Compound	Symmetry	System	Theory	Result
ordered InSb0.75As0.25	P-43m	-	r²SCAN+rVV10	energy above hull (E_hull) 15 meV atom⁻¹; E_coh 2.98 eV atom⁻¹; density of states at the Fermi level 0.002 per eV per atom; bare Sommerfeld coefficient 0.008 mJ/(mol K²); density ρ 5.66 g/cm³; formation enthalpy with spin-orbit coupling -0.228 eV atom⁻¹
Cl8 Cs3 Fe2	C2/m	-	r²SCAN+U+rVV10	energy above hull (E_hull) 48 meV atom⁻¹; density of states at the Fermi level 0.76 per eV per atom; bare Sommerfeld coefficient 23.1 mJ/(mol K²); density ρ 3.16 g/cm³
Ge1 Pd3 Sr4	Pmm2	-	r2SCAN	energy above hull (E_hull) 43 meV atom⁻¹; E_coh 3.54 eV atom⁻¹; density of states at the Fermi level 0.47 per eV per atom; bare Sommerfeld coefficient 8.88 mJ/(mol K²); density ρ 5.43 g/cm³
B4 O7 V1	Cmcm	-	r²SCAN+U	entropy of lattice vibrations at 50 K 1 J/(mol K); entropy of lattice vibrations at 100 K 13 J/(mol K); entropy of lattice vibrations at 200 K 53 J/(mol K); entropy of lattice vibrations at 298 K 102 J/(mol K); entropy of lattice vibrations at 600 K 240 J/(mol K); entropy of lattice vibrations at 1000 K 372 J/(mol K)
Bi1 Ni1 Te1(11-20) surface	P3m1	4.0 Å thick film	PBEsol+DMFT	linear specific heat coefficient γ 7.161 mJ/(mol K²)
F6 Fr2 Tc1	P-3m1	-	r2SCAN	heat capacity at 50 K and constant volume 81.0 J/(mol K); heat capacity at 100 K and constant volume 126.9 J/(mol K); heat capacity at 200 K and constant volume 174.6 J/(mol K); heat capacity at 298 K and constant volume 196.2 J/(mol K); heat capacity at 600 K and constant volume 216.0 J/(mol K); heat capacity at 1000 K and constant volume 221.4 J/(mol K)
N5 Nb4	I4/m	-	r²SCAN, harmonic, at constant volume	CV(298 K) from r2SCAN harmonic phonons 167.4 J/(mol K)
Mg4 Pd2 Sn5	P2/m	-	r2SCAN	energy above hull (E_hull) 81 meV atom⁻¹; E_coh 3.14 eV atom⁻¹; density of states at the Fermi level 0.37 per eV per atom; bare Sommerfeld coefficient 9.5 mJ/(mol K²); density ρ 6.34 g/cm³; formation enthalpy with spin-orbit coupling -0.288 eV atom⁻¹
Ag1 Au2 Ga2 Mg1 Y3	Amm2	-	r2SCAN	energy above hull (E_hull) 41 meV atom⁻¹; E_coh 3.98 eV atom⁻¹; density of states at the Fermi level 0.50 per eV per atom; bare Sommerfeld coefficient 10.53 mJ/(mol K²); density ρ 8.04 g/cm³; formation enthalpy with spin-orbit coupling -0.724 eV atom⁻¹
Ga7 Ta3	C2/m	-	r2SCAN	energy above hull (E_hull) 112 meV atom⁻¹; E_coh 4.50 eV atom⁻¹; density of states at the Fermi level 0.31 per eV per atom; bare Sommerfeld coefficient 7.4 mJ/(mol K²); density ρ 10.83 g/cm³; formation enthalpy with spin-orbit coupling -0.127 eV atom⁻¹
Ge4 Pd2 Sr3	C2/m	-	r2SCAN	energy above hull (E_hull) 16 meV atom⁻¹; E_coh 3.99 eV atom⁻¹; density of states at the Fermi level 0.39 per eV per atom; bare Sommerfeld coefficient 8.19 mJ/(mol K²); density ρ 5.74 g/cm³
rutile NbO2	-	-	PBEsol+DMFT	linear specific heat coefficient γ 4.182 mJ/(mol K²)